First-principles data

Calculations on tetragonal CuMgZnAlSe₄ in I4̄, no. 82 with DFT-r2SCAN yield a ΔH_f of -0.95 eV atom⁻¹.
Calculations on trigonal ordered Ga₀.₁₂₅Al₀.₈₇₅P in P3m1, no. 156 with DFT-PBEsol yield a calculated largest eigenvalue gap in the neighborhood of the Fermi level of 1.628 eV and a calculated highest occupied to lowest unoccupied eigenvalue gap of 1.628 eV.
With DFT-r2SCAN, we obtain for ZrIr2 on BP(001) an interfacial energy σ of 1.46 J/m².
With DFT-r2SCAN, we obtain for monoclinic Zr₃FeIr₂Ga₂Al in Cm, no. 8 an atomic volume of 16.8 Å³/atom.
Calculations on TiTaNi in Fmmm with DFT-PBEsol yield a lowest zone-centre optic mode frequency (negative when imaginary) of 97.28 cm^-1, a total EPC strength λ of 0.625 and an electron MFP at 300 K of 2.183 nm.
Calculations on monoclinic SnGeSSe in Pm, no. 6 (+0.75% shear strain between [100] and [001]) with r²SCAN+rVV10 yield a harmonic average of the effective mass of holes over crystal directions of 0.788 m0, a ΔE vs. the undeformed cell of 0.111 meV per atom and a shear stress of 0.170 GPa.
With r²SCAN+rVV10, we obtain for triclinic C₂₄H₃₂Cl₁₂N₆O₂Pd₃ in P1̄, no. 2 a mean Bader atomic volume of nitrogen of 12.6 Å^3, a mean Bader atomic volume of hydrogen of 4.4 Å^3, a mean Bader atomic volume of palladium of 19.2 Å^3, a mean Bader atomic volume of carbon of 9.5 Å^3, a mean Bader atomic volume of oxygen of 15.3 Å^3 and a mean Bader atomic volume of chlorine of 29.8 Å^3.
With DFT-r2SCAN, we obtain for tetragonal Mg₂Pd₅GaSi₂ in P4/mbm, no. 127 a number of electrons in occupied 3p states per Si atom of 3.0 and an E_F-referenced center of mass of the occupied Si 3p partial DOS of -4.50 eV.
With DFT-r2SCAN, we obtain for orthorhombic Hf₂TiFe₆Sn₃ in Immm, no. 71 an average distance from Hf to its 8 nearest neighbors of 2.661 Å.
Calculations on melt-quenched amorphous Zr₁₈.₄Al₁₁.₉Hf₈O₄₃.₈N₁₇.₉ with r²SCAN+rVV10 (remark: a learned potential made the glass) yield a site-averaged Al Born charge of 2.99 e, a site-averaged Hf Born charge of 4.80 e, a site-averaged N Born charge of -3.09 e, a site-averaged O Born charge of -2.50 e and a site-averaged Zr Born charge of 4.93 e.
With r²SCAN+DMFT at 600 K with a fixed double counting, we obtain for tetragonal Mn₃Ni₉Ga₄ in P4/mmm, no. 123 a relative DMFT spectral weight of the magnetic ions at the poorer gap edge (taken as 0 for no gap or a gap set by a wide band) of 0.00 % and a mean long-time local moment on manganese in dynamical mean-field theory of 3.43 Bohr magnetons.
With r²SCAN with HSE06 band edges, we obtain for the point defect In_Si in monoclinic BaRh₂Si₉ in C2/c, no. 15 (site 8f at 0.0 0.34 0.52) an ε(0/1−) − E_v of 0.00 eV and an E_c − ε(0/1−) of 0.34 eV.